Ta2Nb2MoWN6 (space group P-6) by PBE => unit-cell volume 136.1 Å³, number of formula units Z 1
HfTa4As5 (space group I41) by r2SCAN+rVV10 => unit-cell volume 704.0 Å³, number of atoms in the cell 40, volume per atom 17.60 Å³
SrCuAgSiSSe3 (space group P1) by MACE-MPA-0 (machine-learned potential) => unit-cell volume (8 atoms) 186.3 Å³, volume per atom 23.28 Å³
Hf3ZrO8 (space group P-42m) by PET-OMat-S+D3(BJ) (machine-learned potential) => unit-cell volume 133.1 Å³, number of atoms in the cell 12
BaCaO2 (space group P4/mmm) by r²SCAN => unit-cell volume (4 atoms) 72.16 Å³, volume per atom 18.04 Å³
TaW4Nb3 (space group Cmmm) by PET-MAD-S 1.6 (machine-learned potential) => unit-cell volume (16 atoms) 271.9 Å³
Bi2SeS2 (space group R-3m) by r2SCAN+rVV10 => unit-cell volume (hexagonal axes, 15 atoms) 407.9 Å³
Pb4CdSe3Te2 (space group R-3m) by r²SCAN => unit-cell volume (hexagonal axes) 902.3 Å³, number of formula units Z 3
Ni4Co4Ga3O16 (space group P-4m2) by r²SCAN => unit-cell volume 263.8 Å³, number of formula units Z 1
CoNiGe2 (space group Pmn21) by r²SCAN => unit-cell volume 104.4 Å³, number of formula units Z 2
SrLaSn (space group P63/mmc) by r²SCAN => unit-cell volume 202.1 Å³, number of formula units Z 2
TbPt2Sn (space group P63/mmc) by r²SCAN => unit-cell volume (Z = 2) 161.7 Å³, volume per atom 20.21 Å³
BaMnPd3B (space group Pnma) by PBE => unit-cell volume 435.1 Å³, number of formula units Z 4
Y4O5 (space group P-1) by r²SCAN => unit-cell volume (Z = 4) 601.9 Å³
LiMgPt2Sb2 (space group I-42d) by r²SCAN => unit-cell volume (Z = 4) 482.9 Å³
Ba2PtGaN (space group P21/m) by r2SCAN+rVV10 => unit-cell volume (Z = 2) 234.7 Å³, volume per atom 23.47 Å³